DFT results

Task: estimate the r2SCAN meta-GGA result for Na3Sm2Tl4 (P-3m1).
Answer: formation energy from the elements -0.3 eV/atom

Q: What does r2SCAN+rVV10 give for Tl2HfI6 (P2_1/c)?
A: The net magnetization is 0.0 μB/atom.

Task: estimate the r2SCAN+rVV10 result for Cs2Ge2I3Br3 (R3m).
Answer: crystal density 4.42 g/cc, energy above the lowest-energy combination of other phases 11 meV per atom and atomization energy per atom 2.92 eV/atom

Q: What does DFT (PBE) give for delafossite copper(I) ferrite?
A: The calculated minimum vertical gap between the valence and conduction bands is 0.30 eV.